Simulation summary

r2SCAN+U shifted to the HSE06 gap run on V13BaO18 (P-1, no. 2) finished: 589 nm refractive index for polarization 16° off the c-axis = 2.29, index of refraction at 589 nm along a principal axis tilted 33° from a = 2.31, refractive index for 589 nm light polarised at an angle of 54° to the b-axis = 2.26
r2SCAN shifted to the HSE06 gap run on NbLi8O6 (P-1, no. 2) finished: refractive index for 589 nm light polarised at an angle of 54° to the b-axis = 1.87, index of refraction at 589 nm along a principal axis tilted 32° from a = 1.88, 589 nm refractive index for polarization 44° off the c-axis = 1.97
r2SCAN shifted to the HSE06 gap run on CoLiRb2H6 (P-3m1, no. 164) finished: ordinary refractive index at 589 nm = 1.69, refractive index at 589 nm for light polarized along c = 1.73
r2SCAN+rVV10 shifted to the HSE06 gap run on TcRb2Br5F (I4mm, no. 107) finished: ordinary refractive index at 589 nm = 2.08, refractive index at 589 nm for light polarized along c = 1.92
r2SCAN shifted to the HSE06 gap run on Cr3Y2O12 (Fddd, no. 70) finished: RI at 589 nm (along a) = 2.29, index of refraction along b at a wavelength of 589 nm = 2.17, refractive index at 589 nm for light polarized along c = 2.17
r2SCAN+rVV10 shifted to the HSE06 gap run on Ru(HF2)F3 (C2/c) finished: index of refraction along b at a wavelength of 589 nm = 1.60, index of refraction at 589 nm along a principal axis tilted 11° from a = 1.80, 589 nm refractive index for polarization 39° off the c-axis = 1.87
r2SCAN+rVV10 shifted to the HSE06 gap run on C6H5Cu2N5 (P21/c) finished: 589 nm refractive index for polarization 14° off the c-axis = 1.87, index of refraction along b at a wavelength of 589 nm = 2.09, index of refraction at 589 nm along a principal axis tilted 12° from a = 2.25
r2SCAN+rVV10 shifted to the HSE06 gap run on TbPaSe4 (C2/m) finished: 589 nm index of refraction with vibration direction approximately normal to (100) = 2.54, index of refraction along b at a wavelength of 589 nm = 3.09, 589 nm refractive index for polarization 5° off the c-axis = 3.11
r2SCAN+U shifted to the HSE06 gap run on WSi2O6 (C2/c) finished: 589 nm refractive index for polarization 4° off the c-axis = 1.89, index of refraction along b at a wavelength of 589 nm = 1.93, 589 nm index of refraction with vibration direction approximately normal to (100) = 1.96
r2SCAN shifted to the HSE06 gap run on SrH2BrF8 (P-1, no. 2) finished: refractive index for 589 nm light polarised at an angle of 42° to the b-axis = 1.70, index of refraction at 589 nm along a principal axis tilted 27° from a = 1.78, 589 nm refractive index for polarization 23° off the c-axis = 1.92
r2SCAN shifted to the HSE06 gap with spin–orbit coupling run on RbKPb2Sb2 (P3m1) finished: ordinary refractive index at 589 nm = 4.03, refractive index at 589 nm for light polarized along c = 2.89
r2SCAN+rVV10 shifted to the HSE06 gap run on CeLa3Na4S8 (R-3m, no. 166) finished: ordinary refractive index at 589 nm = 2.16, refractive index at 589 nm for light polarized along c = 2.05
r2SCAN+U shifted to the HSE06 gap run on CaCoCmO4 (I4mm, no. 107) finished: ordinary refractive index at 589 nm = 2.34, refractive index at 589 nm for light polarized along c = 2.38
r2SCAN+rVV10 shifted to the HSE06 gap run on C6H9N3S (P-1, no. 2) finished: 589 nm refractive index for polarization 46° off the c-axis = 1.64, refractive index for 589 nm light polarised at an angle of 29° to the b-axis = 1.87, index of refraction at 589 nm along a principal axis tilted 35° from a = 2.07
r2SCAN+U shifted to the HSE06 gap run on Cr2Sr3O8 (C2, no. 5) finished: index of refraction at 589 nm along a principal axis tilted 5° from a = 2.14, index of refraction along b at a wavelength of 589 nm = 2.25, refractive index at 589 nm nearly normal to the ab plane = 2.28
r2SCAN+rVV10 shifted to the HSE06 gap run on CdHgRb2Cl6 (I4/m, no. 87) finished: ordinary refractive index at 589 nm = 1.91, refractive index at 589 nm for light polarized along c = 1.90
r2SCAN+rVV10 shifted to the HSE06 gap run on Os2Rb3Br9 (P6_3/mmc, no. 194) finished: ordinary refractive index at 589 nm = 1.89, refractive index at 589 nm for light polarized along c = 2.03
r2SCAN shifted to the HSE06 gap run on CuAg3S2 (I4_1/amd, no. 141) finished: ordinary refractive index at 589 nm = 3.54, refractive index at 589 nm for light polarized along c = 3.53
r2SCAN+U shifted to the HSE06 gap run on Fe3P2O11H3 (Pbcn, no. 60) finished: RI at 589 nm (along a) = 1.98, index of refraction along b at a wavelength of 589 nm = 1.91, refractive index at 589 nm for light polarized along c = 1.89
r2SCAN shifted to the HSE06 gap run on Au2SrO2 (I4_1/amd, no. 141) finished: ordinary refractive index at 589 nm = 2.79, refractive index at 589 nm for light polarized along c = 2.65
r2SCAN shifted to the HSE06 gap run on CrCa4N4 (Pnma, no. 62) finished: RI at 589 nm (along a) = 2.52, index of refraction along b at a wavelength of 589 nm = 2.64, refractive index at 589 nm for light polarized along c = 2.54
r2SCAN+U shifted to the HSE06 gap run on Sr5Co2F16 (Ccce) finished: RI at 589 nm (along a) = 1.51, index of refraction along b at a wavelength of 589 nm = 1.52, refractive index at 589 nm for light polarized along c = 1.53
r2SCAN shifted to the HSE06 gap run on Cr5AgS8 (P2_1/m, no. 11) finished: 589 nm refractive index for polarization 20° off the c-axis = 3.73, index of refraction along b at a wavelength of 589 nm = 3.92, index of refraction at 589 nm along a principal axis tilted 27° from a = 4.04
r2SCAN+rVV10 shifted to the HSE06 gap run on UPb2Na2Se6 (C2/m, no. 12) finished: n(589 nm, E ⊥ ab) = 2.86, RI at 589 nm (along a) = 3.73, index of refraction along b at a wavelength of 589 nm = 3.88